r2SCAN+rVV10 gives cubic BeCd$_{3}$Te$_{4}$ (P$\bar{4}$3m, cubic) a unit cell volume (Z = 1) of 249.8 Å³ and a volume per atom of 31.23 Å³.